G0W0 with the Bethe-Salpeter equation (from r²SCAN) predicts that scheelite HfGeO4 has a lowest direct exciton energy (G0W0+BSE) of 6.45 eV and a theoretical exciton binding energy included in the optical gap of 0.59 eV. G0W0 with the Bethe-Salpeter equation (from r²SCAN) gives tetragonal BaLa2PtO5 in #127 a lowest direct exciton energy (G0W0+BSE) of 3.68 eV and a theoretical exciton binding energy included in the optical gap of 0.56 eV.